Formula	Symmetry	System	Method	Result
Sc4MgAg3	Pmmm	-	r2SCAN	spectral extent of optical hyperbolicity 0.00 eV; average interband ε₂ between 800 and 2500 nm 25
olivine-type magnesium thioaluminate	-	electrons	r2SCAN + spin-orbit coupling	thermoelectric power at 900 K and a carrier density of 1e+18 cm⁻³ -646 μV/K; thermoelectric power at 900 K and a carrier density of 1e+19 cm⁻³ -448 μV/K; thermoelectric power at 900 K and a carrier density of 1e+20 cm⁻³ -253 μV/K; thermoelectric power at 900 K and a carrier density of 1e+21 cm⁻³ -92 μV/K